{"formula": "ScTiInAl", "sg": "I4/mmm", "xc": "r2SCAN+SOC", "remark": "another spin order may be lower", "net magnetic moment [μB/formula unit]": 1.80}
{"formula": "Zn9O8(OH)F", "sg": "Pm", "xc": "HSE06+D3", "net magnetic moment [μB/formula unit]": 0.00}